Simulation summary

[optB86b-vdW] Zn₂PdBr₆ [No. 12]: binding energy of chains = 130 meV/Å, free chain's energy above the lowest solid = 167 meV/Å
[HSE06] cobalt orthosilicate [No. 227]: theoretical least direct gap = 3.63 eV
[r2SCAN with HSE06 band edges] Sc₃GaO₆ [No. 148], O vacancy defect, 18f site at (0.03, 0.21, 0.4) (remark: further charges may be stable): unpaired electrons (charge +2) = 0.00, unpaired electrons (charge +1) = 1, unpaired electrons (charge 0) = 0.00
[r2SCAN] CaCu₂O₄ [No. 69]: mean surface energy of the equilibrium shape = 0.54 J/m², share of the equilibrium shape on its main form of face = 83 %, flatness of the equilibrium shape = 1.63, elongation of the equilibrium shape = 2.4, sphericity of the equilibrium shape = 0.71, formation energy of a 5 nm particle = -1.347 eV per atom
[r2SCAN] Zr₄AsN₂S [No. 187]: theoretical band gap = 0.00 eV
[r2SCAN] Ti₈AgZn₃ [No. 123] (remark: metallic, and in good metals electrons carry most of the heat): bulk over shear modulus = 2.13, longitudinal sound speed = 5.83 km/s, transverse sound speed = 3.13 km/s, mean sound speed = 3.50 km/s, Debye temperature = 410 K, minimum lattice thermal conductivity = 1.0 W/(m K)
[r2SCAN + SOC] Li₂B₂Se₅ [No. 15]: undoped conductivity over relaxation time (best conducting, 900 K) = 5e-05 ×10¹⁸ per Ω m s, undoped conductivity over relaxation time (second, 900 K) = 4e-05 ×10¹⁸ per Ω m s, undoped conductivity over relaxation time (third, 900 K) = 1.6e-05 ×10¹⁸ per Ω m s
[r2SCAN] MnFeSi [No. 62]: bulk modulus = 169 GPa
[rVV10] Sn₃S₂Se₄ [No. 156]: lowest optical phonon at the zone centre (negative if imaginary) = 21.39 cm⁻¹
[r2SCAN, against HSE06's band edges] rock salt magnesium selenide, Li incorporated on the Mg sublattice: defect's deepest level, from the nearer band edge = 0.22 eV, defect's acceptor level, above the valence-band top = 0.22 eV
[r2SCAN + SOC] TlScSe₂ [No. 166], positive charge carriers (holes) (remark: The undoped crystal's own electrons and holes change the coefficient by 10 μV/K or more up to 10¹⁸ per cm³ at 900 K, and the second set's often at heavier doping and lower temperature too. Those values hang on the gap, and on giving electrons and holes the same relaxation time. r2SCAN usually makes a gap too narrow. HSE06 gives these bands a gap of 0.88 eV): highest power factor over relaxation time (300 K) = 2.7 ×10¹⁰ W/(m K² s), highest power factor over relaxation time (600 K) = 7.2 ×10¹⁰ W/(m K² s), highest power factor over relaxation time (900 K) = 13 ×10¹⁰ W/(m K² s)
[r2SCAN+rVV10] C₁₇H₁₆ClCuN₃O₂ [No. 4]: net magnetic moment = 0.03 μB/atom
[r2SCAN] TbRhSn [P-62m]: resistivity rise at 300 K = 0.34 % per K, resistivity at 77 K = 15 μΩ cm, resistivity of 8nm wire along best of three axes at 300 K = 65 μΩ cm, current weighted mean free path at 300 K = 4.6 nm, Drude lifetime at 300 K = 6.5 fs, electronic thermal conductivity by Wiedemann Franz at 300 K = 11 W/(m K)
[r2SCAN] Ba₃In₄Ge₂ [No. 12]: mean Bader basin volume (Ba) = 30.6 Å³, mean Bader basin volume (In) = 33.8 Å³, mean Bader basin volume (Ge) = 34.8 Å³
[r2SCAN] Zr₃AlGe₂Si₃ [No. 63]: bulk modulus = 123 GPa
[vdW-DF-C09] SrMg₂H₆ [No. 162], under biaxial strain of -0.75% in the (112̄0) plane: energy relative to the unstrained cell = 0.330 meV/atom, mean in-plane stress, positive in tension = -0.518 GPa